At the Stillinger-Weber (force field) level, Hg3 Te7 Zn4 (space group R3m) shows a unit cell volume (hexagonal axes, Z = 3) of 1282 Å³.
At the MACE-MPA-0 (machine-learned potential) level, As4 Ba3 Cd2 (space group C2/m) shows a unit cell volume of 548.9 Å³ and a number of atoms in the cell of 18.